Simulation summary

orthorhombic perovskite BaTiO$_3$(100)/MgAl$_2$O$_4$(100) | r²SCAN+rVV10 | minimum distance across the interface d$_{min}$ 1.77 Å
LiPd(10$\bar{1}$0)/SiO$_2$(100) (P4$_1$2$_1$2) | r²SCAN+rVV10 | minimum distance across the interface d$_{min}$ 1.83 Å
In(110)/GaAs(110) | r²SCAN+rVV10 | minimum distance across the interface d$_{min}$ 2.66 Å | dipole potential step across the interface -0.609 eV
Fm-3m Co(110) on Pnma LaYO3(001) | r²SCAN+rVV10 | minimum distance across the interface d$_{min}$ 1.99 Å